Simulation summary

r2SCAN meta-GGA predicts that Y2C in Fd-3m has a states at the Fermi level of 0.61 per eV per atom.
HISS gives rhombohedral ordered Mg0.2Hg0.8Se0.4Te0.6 in No. 160 a calculated band gap of 0.19 eV.
OFR2 predicts that Pd5Se in C2/m has a calculated band gap of 0.00 eV.
In the lab, CuAl (C2/m) shows a formation enthalpy of -9.5 kcal/mol (298 K). r2SCAN meta-GGA predicts that CuAl in Pmma has a formation energy of -0.20 eV/atom.
r2SCAN meta-GGA gives orthorhombic Y2Ir3Ge5 in No. 72 a colour CIELAB (L*) of 71, a colour CIELAB (a*) of 0.00, a colour CIELAB (b*) of -1 and a colour CIELAB (C*) of 1.
r2SCAN+rVV10 shifted to the HSE06 gap predicts that tetragonal barium trisulfide in No. 113 has a calculated onset above band gap of 0.14 eV, an onset of direct absorption at 10 per μm of 3.64 eV, a direct absorption at 589 nm of 0.00 per μm and an efficiency of an ideal solar cell 0.5 μm thick by direct absorption of 9.6 %.
r2SCAN meta-GGA gives tetragonal Rb3MgH5 in No. 140 a r2SCAN gap without the coupling of 3.46 eV.
r2SCAN meta-GGA gives a (11-21)-oriented surface of hexagonal LaRhIn in No. 189 (outermost layer 2 Rh, subsurface 2 La and, on the other side, outermost layer RhIn, subsurface La) a mean surface energy of 0.96 J/m² and a mean tensile surface stress averaged over directions of 1.1 N/m.